| formula | symmetry | method | magnetic anisotropy energy (MAE) [meV per magnetic atom] | μ₀H_K [T] | κ (magnetic hardness) | upper limit of the energy product [kJ/m³] | spin contribution to the magnetization [T] |
|---|---|---|---|---|---|---|---|
| AsCrNi₁₄ | P4/mmm, #123 | r2SCAN + SOC | 0.011 | 1.0 | 1.26 | 20 | 0.32 |